Simulation summary

InO (Pbca, #61) by r²SCAN → conventional cell volume (Z = 8) 312.3 Å³
Ta4CN3 (Cmm2, #35) by GGA-PBEsol → conventional cell volume (16 atoms) 172.3 Å³
Cs2SiH6 (Fm-3m, #225) by GGA-PBEsol → conventional cell volume (36 atoms) 580.1 Å³, volume per atom 16.11 Å³
BaSrCaWO6 (Cm) by HSE → conventional cell volume 286.8 Å³, number of atoms in the cell 20
WCo2Si2 (Fmmm, #69) by GGA-PBEsol → conventional cell volume 241.6 Å³, number of formula units Z 4
hcp Rh by MEAM (force field) → conventional cell volume (2 atoms) 27.46 Å³
ScYSi (P4/nmm, #129) by HSEsol → conventional cell volume (6 atoms) 133.5 Å³
wurtzite InAs (P6_3mc, #186) by MACE-MPA-0 (machine-learned potential) → conventional cell volume (Z = 2) 118.9 Å³
Hg2CdTe3 (Imm2, #44) by PET-OMat-S+D3(BJ) (machine-learned potential) → conventional cell volume 420.5 Å³, number of atoms in the cell 12
Al4Ga4N7Sb (Pm, #6) by GGA-PBEsol → conventional cell volume (16 atoms) 206.6 Å³
ThCr2Si2-type Pd2BaAs2 (I4/mmm, #139) by revPBE → conventional cell volume 222.2 Å³, number of formula units Z 2
Ag2LaSrSi2 (P-3m1, #164) by r2SCAN+SOC → conventional cell volume 146.4 Å³, number of atoms in the cell 6
Cu5Gd (P6/mmm, #191) by r²SCAN → conventional cell volume (6 atoms) 88.08 Å³
Mo3W2Nb4 (P-3m1, #164) by r²SCAN → conventional cell volume 149.5 Å³, number of atoms in the cell 9, volume per atom 16.61 Å³
NiAs-type AlP (P6_3/mmc, #194) by r²SCAN → conventional cell volume (4 atoms) 63.96 Å³
rock-salt NaBr (Fm-3m) by GGA-PBEsol → conventional cell volume (8 atoms) 207.0 Å³
GaNi4Ta (F-43m, #216) by BEEF-vdW → conventional cell volume 303.2 Å³, number of atoms in the cell 24
MoNi3 (Pmmn) by PET-OMat-S (machine-learned potential) → conventional cell volume (8 atoms) 94.41 Å³
Al6Si5 (R-3c, #167) by MACE-MPA-0 (machine-learned potential) → conventional cell volume (hexagonal axes) 1273 Å³, number of formula units Z 6, volume per atom 19.29 Å³
Pt9CoMn2 (P-3m1, #164) by r²SCAN (remark: not the ground state) → conventional cell volume (Z = 1) 177.7 Å³
Ni6TiAs (P4/mmm, #123) by r²SCAN → conventional cell volume 90.40 Å³, number of atoms in the cell 8
PbAl2S4 (Cccm) by HSE → conventional cell volume 653.5 Å³, number of atoms in the cell 28
Ba2GeSe (Cmcm) by r2SCAN+rVV10 → conventional cell volume (16 atoms) 558.9 Å³
ZrCrB (P4/nmm) by r²SCAN → conventional cell volume 77.10 Å³, number of formula units Z 2
CuRu4Ta3 (Pmmm, #47) by MACE-MPA-0 (machine-learned potential) → conventional cell volume 121.2 Å³, number of atoms in the cell 8, volume per atom 15.15 Å³
Cs6YTe4 (P63mc) by r2SCAN+rVV10 → conventional cell volume (22 atoms) 1153 Å³, volume per atom 52.39 Å³
MnLiF4 (C2/m, #12) by r²SCAN → conventional cell volume (Z = 2) 129.1 Å³, volume per atom 10.76 Å³
InNaS2 (R-3m, #166) by r2SCAN+rVV10 → conventional cell volume (hexagonal axes) 247.9 Å³, number of formula units Z 3
MoRu9 (P-6m2, #187) by GGA-PBEsol → conventional cell volume 135.0 Å³, number of atoms in the cell 10
wurtzite CdTe (P63mc) by SCAN → conventional cell volume 139.1 Å³, number of formula units Z 2
Cr4Li2O7 (C2/c, #15) by PBE+U → conventional cell volume 578.8 Å³, number of atoms in the cell 52
ordered MoAs0.75P0.25 (C2, #5) by DFT-LDA → conventional cell volume 243.8 Å³, number of atoms in the cell 16